Computed values

PBEsol+DMFT predicts that Pt3Ni4 [C2/m] has an electronic heat capacity coefficient γ of 69.566 mJ/(mol K²).
r²SCAN gives lanthanum vanadium iridium silicide (La2VIr4Si3) [P-4m2, No. 115] an energy above hull of 12 meV/atom, a cohesive energy of 6.53 eV/atom, a states at Fermi level of 0.44 per eV per atom, an unenhanced Sommerfeld coefficient of 10.3 mJ/(mol K²), a density of 11.06 g/cm³ and a formation energy with spin-orbit coupling of -1.016 eV/atom.
PBEsol+DMFT gives the Ni-In compound Ni2In [Fd-3m, No. 227] an electronic heat capacity coefficient γ of 17.286 mJ/(mol K²).
r²SCAN predicts that Cu2Cd Laves phase [P63/mmc, No. 194] has an energy above hull of 10 meV/atom, a cohesive energy of 2.95 eV/atom, a states at Fermi level of 0.33 per eV per atom, an unenhanced Sommerfeld coefficient of 2.37 mJ/(mol K²) and a density of 9.28 g/cm³.
r²SCAN gives the Mn-Co-Pt compound Mn2CoPt5 [Pbam, No. 55] an energy above hull of 19 meV/atom, a cohesive energy of 5.42 eV/atom, a states at Fermi level of 0.49 per eV per atom, an unenhanced Sommerfeld coefficient of 9.20 mJ/(mol K²), a density of 16.29 g/cm³ and a formation energy with spin-orbit coupling of -0.450 eV/atom.
r2SCAN+rVV10 gives Tb2SiCl2 [P-3m1, No. 164] an energy above hull of 0.0 meV/atom, a states at Fermi level of 0.07 per eV per atom, an unenhanced Sommerfeld coefficient of 0.85 mJ/(mol K²) and a density of 5.30 g/cm³.
r²SCAN gives the Ba-Pt-Al compound BaPt3Al5 [Cmcm, No. 63] an energy above hull of 7 meV/atom, a cohesive energy of 5.09 eV/atom, a states at Fermi level of 0.37 per eV per atom, an unenhanced Sommerfeld coefficient of 7.83 mJ/(mol K²), a density of 8.22 g/cm³ and a formation energy with spin-orbit coupling of -0.964 eV/atom.
PBEsol+DMFT gives Fe6C3N2 [R-3m] (at 4 GPa) an electronic heat capacity coefficient γ of 41.15 mJ/(mol K²).